Simulation summary

Within DFT (r2SCAN), Y3Cu8Al3 (space group Immm) is found to have a plasma frequency of 3.97 eV, a rms Fermi velocity of 4.46 ×10⁵ m/s, a resistivity times mean free path of 15.1 ×10⁻¹⁶ Ω m², a lowest plasma frequency of 3.29 eV, a highest plasma frequency of 4.76 eV and a resistivity times mean free path along best axis of 10.9 ×10⁻¹⁶ Ω m².

Within DFT (r2SCAN), AgLuSe2 (space group P2/m) is found to have a mean distance from the Lu site to its 6 nearest neighbours of 2.814 Å.

Within Boltzmann equation in PET-MAD, on a structure that the potential relaxed and DFT didn't, LaWN3 (space group R3c) (temperature: 300) is found to have a share of the lattice thermal conductivity that is tunnelling between modes at 300 K by the Boltzmann equation in a learned potential of 4.84 %, a share of the heat-carrying phonons' scattering that is by four-phonon collisions at 300 K by the Boltzmann equation in a learned potential of 5.4 %, a free path beyond which half of the heat is carried at 300 K by the Boltzmann equation in a learned potential of 35.8 nm, a lattice thermal conductivity along a at 300 K by the Boltzmann equation in a learned potential of 9.72 W/(m K), a lattice thermal conductivity along b at 300 K by the Boltzmann equation in a learned potential of 9.72 W/(m K) and a lattice thermal conductivity along c at 300 K by the Boltzmann equation in a learned potential of 8.39 W/(m K).

Within r²SCAN+U, CsEuMnO3 (space group Cmcm) is found to have an energy above hull of 58 meV/atom and a density of 5.48 g/cm³.